Calculated properties

Q: What does DFT (r2SCAN) give for In3Ga12Al [No. 123]?
A: The closest Ga–Al contact distance is 2.81 Å, the nearest-neighbour Ga–Ga distance is 2.81 Å and the closest In–Ga contact distance is 2.81 Å.

Q: What does DFT (r2SCAN) give for Li5SbS4Cl2 [No. 38]?
A: The electron effective mass m_n* (density of states) is 2.9 m_0, the conduction band effective density of states N_c at 300 K is 1.3e+20 per cm³, the spacing of the two lowest CBs is 1.56 eV, the hole effective mass m_p* is 2.9 m_0, the hole DOS mass m_dh is 4.1 m_0 and the effective density of states in the valence band at 300 K is 2.1e+20 per cm³.

Task: estimate the DFT (r2SCAN) result for Ca2Co2As2N [No. 12].
Answer: Fermi-level DOS projected onto Ca 3d orbitals (per eV per Ca atom) 0.14, Fermi-level DOS projected onto Co 3d orbitals (per eV per Co atom) 0.70, Fermi-level DOS projected onto As 4s orbitals (per eV per As atom) 0.018, Fermi-level DOS projected onto As 4p orbitals (per eV per As atom) 0.28 and Fermi-level DOS projected onto N 2p orbitals (per eV per N atom) 0.22

Task: estimate the PET-OMat-S (machine-learned potential) result for Ni7PtAl4 [No. 6].
Answer: isotropic shear modulus μ (Hill approximation) 64.37 GPa, E_VRH 172.1 GPa, frequency of the highest optical mode at Γ in the computed cell 364.8 cm^-1, ΔE_mix vs. Pnma Ni2Al and Pnma Pt2Al -2.307 meV atom⁻¹, Poisson's ratio (Hill) 0.337 and longitudinal wave velocity of the polycrystalline aggregate 5.636 km s⁻¹

Q: What does DFT (r2SCAN) give for Sr2Ag3RuO6 [No. 12]?
A: The electron effective mass m_n* (density of states) is 2.0 m_0, the conduction band effective density of states N_c at 300 K is 6.9e+19 per cm³, the separation between the lowest conduction band and the next one of the same spin is 0.50 eV, the hole effective mass m_p* is 2.4 m_0, the hole DOS mass m_dh is 2.5 m_0 and the effective density of states in the valence band at 300 K is 9.7e+19 per cm³.

Q: What does isotropic Eliashberg theory in r2SCAN give for Y4NiS3 [No. 13]?
A: The r2SCAN superconducting transition temperature from isotropic Eliashberg theory including any spin-orbit correction is 0.0 K.

Task: estimate the r2SCAN+rVV10 result for Ge4TeSe3 [No. 160].
Answer: 11 component of the elastic stiffness tensor in Voigt notation 95.4 GPa, 12 component of the elastic stiffness tensor in Voigt notation 25.8 GPa, 13 component of the elastic stiffness tensor in Voigt notation 26.9 GPa, 33 component of the elastic stiffness tensor in Voigt notation 31.6 GPa, 44 component of the elastic stiffness tensor in Voigt notation 34.0 GPa and 14 component of the elastic stiffness tensor in Voigt notation 21.3 GPa

Task: estimate the r2SCAN shifted to the HSE06 gap + SOC result for CsKPo [P4/nmm].
Answer: long-wavelength index of refraction 2.12, clamped-ion dielectric permittivity ε(∞) 4.51, refractive index at a wavelength of 589 nm 2.43, optical birefringence (λ → ∞) 0.051, birefringence at a wavelength of 589 nm 0.135 and energy at which direct absorption first reaches 1 per micrometre 1.84 eV

Q: What does r2SCAN+rVV10 give for AcPaS4 [No. 123]?
A: The occupation n_3p per S atom is 4.4 and the occupied S 3p band center relative to the valence band maximum is -2.62 eV.

Q: What does r2SCAN shifted to the HSE06 gap give for CaBi2S2F4 [I4/mmm]?
A: The n_⊥c (λ = 589 nm) is 3.34 and the refractive index at 589 nm for light polarized along c is 2.53.

Task: estimate the r2SCAN+rVV10 with HSE06 band edges result for a Si dopant on a P site (SiP) in In4AsP3 [No. 38] (on the 2b lattice site at 0.5, 0, 0.37).
Answer: E(0/−) - E_VBM 0.02 eV and E_CBM - E(0/−) 1.08 eV

Q: What does DFT (r2SCAN) give for KSrVO4 [No. 62]?
A: The electron effective mass m* is 14.00 m_0.

Q: What does r2SCAN+rVV10 give for the Pd2Pt(012) surface [No. 71]?
A: The work function φ is 5.34 eV.

Q: What does DFT (r2SCAN) give for ErCu4Ag [No. 216]?
A: The ratio of absorption cross-section to particle volume for a small sphere suspended in water at wavelengths of 400 to 700 nm is 21 μm²/μm³ and the ratio of absorption cross-section to particle volume for a small sphere suspended in water at wavelengths of 700 to 1350 nm is 7.2 μm²/μm³.

Task: estimate the r2SCAN+rVV10 result for amorphous Ge41Sb25Se34 (remark: a learned potential made the glass).
Answer: density ρ 5.250 g/cm^3, Young's modulus of elasticity 35.468 GPa, average coordination number 3.117, average bond length d_avg 2.577 Å and E_form -0.023 eV atom⁻¹

Q: What does RPBE give for Ta5W [No. 12]?
A: The E_ad of H using RPBE is -0.93 eV, the RPBE adsorption energy of OH is -1.636 eV and the RPBE adsorption energy difference ΔE_H − ΔE_OH is 0.71 eV.

Task: estimate the r2SCAN+rVV10 result for C9H19NO7 [No. 1].
Answer: closest H–O contact distance 0.97 Å, closest C–H contact distance 1.09 Å, closest C–O contact distance 1.22 Å and closest C–N contact distance 1.49 Å

Q: What does r2SCAN+rVV10 give for Bi2InTe3 [C2/m]?
A: The density ρ is 5.85 g/cm^3, the energy above the lowest-energy combination of other phases is 109 meV atom⁻¹ and the atomization energy per atom is 2.73 eV atom⁻¹.

Task: estimate the DFT (r2SCAN) result for Gd3Be2AlO8 [No. 14].
Answer: density ρ 7.23 g/cm^3, energy above the lowest-energy combination of other phases 73 meV atom⁻¹ and atomization energy per atom 6.67 eV atom⁻¹

Task: estimate the hybrid DFT (HSE06) result for Sc6GeTe5 [No. 12].
Answer: atomic volume 24.6 Å³ per atom

Task: estimate the r2SCAN+rVV10 with HSE06 band edges result for KCl (100) [Fm-3m] on GdVO4 (110) [I41/amd] (remark: 4f levels left out).
Answer: valence band step from GdVO4 to KCl 0.230 eV and conduction band step from GdVO4 to KCl 2.36 eV

Q: What does r2SCAN+rVV10 give for C6H8N12Zn [No. 2]?
A: The 45 component of the elastic stiffness tensor in Voigt notation is 1.6 GPa, the 46 component of the elastic stiffness tensor in Voigt notation is -0.3 GPa and the 56 component of the elastic stiffness tensor in Voigt notation is 0.1 GPa.

Q: What does DFT (r2SCAN) give for CrIr8 [I4/mmm]?
A: The fractional change in magnetic moment per fractional change in volume is 3.94 and the modulus of hydrostatic compression is 341 GPa.

Task: estimate the r2SCAN+rVV10 result for I4122 CdAs2(100) on R-3c Al2O3(0001).
Answer: interface separation energy 0.910 J m⁻², shortest film–substrate distance 2.32 Å and interface dipole barrier 1.38 eV

Task: estimate the PET-MAD-S 1.6 (machine-learned potential) result for SrAgGaGe2 [No. 119].
Answer: heat of formation -0.37 eV atom⁻¹

Q: What does DFT-PBEsol give for Sr2IrPdN2 [No. 47]?
A: The min. optical phonon freq. at Γ (imag. as negative) is 67.74 cm^-1, the λ_ep is 0.101 and the electronic mean free path at T = 300 K is 31.61 nm.

Q: What does DFT (r2SCAN) give for Lu2Ti2O7 [No. 12]?
A: The pressure derivative of the band gap is 4.3 meV/GPa, the calculated dE_g/d ln V is -0.58 eV and the modulus of hydrostatic compression is 136 GPa.

Task: estimate the DFT (r2SCAN) result for Sr4Ag3Ga [No. 25].
Answer: L* 81, CIELAB a* (+ red, − green) -3, CIELAB b* (+ yellow, − blue) 9 and colour coordinate C* (CIELAB) 9

Q: What does DFT (r2SCAN) give for BaMgGe [No. 194]?
A: The principal component of the electric field gradient at the barium site is -2.73 ×10²¹ V/m², the (V_xx − V_yy)/V_zz at the Ba site is 0.00, the magnitude of e²qQ/h at the Ba site is 15.6 MHz, the position of the highest-frequency peak in the barium NQR spectrum is 7.80 MHz, the principal component of the electric field gradient at the magnesium site is 3.58 ×10²¹ V/m² and the (V_xx − V_yy)/V_zz at the Mg site is 0.00.

Task: estimate the r2SCAN+rVV10 with HSE06 band edges result for a F dopant on an O site (FO) in C28H20Br2HgN8O2 [No. 2] (remark: further charges may be stable).
Answer: no-phonon line energy for electron trapping by the defect in charge state +1 1.65 eV, relaxation energy E_rel (electron capture, initial charge +1) 0.37 eV, average phonon energy ⟨ħω⟩ for electron trapping at a defect of charge +1 139 meV, classical electron capture barrier ΔE_b (initial charge +1) 1.11 eV, emission peak energy for radiative electron capture in charge state +1 1.28 eV and FWHM at 300 K of the luminescence from electron capture by a centre of charge +1 0.54 eV

Task: estimate the DD-r2SCANH with spin-orbit coupling result for Rb4Bi3SbF16 [No. 1].
Answer: calculated band gap 6.86 eV

Task: estimate the r2SCAN+rVV10 result for CsAgCdTe2 [No. 119].
Answer: K_0 25 GPa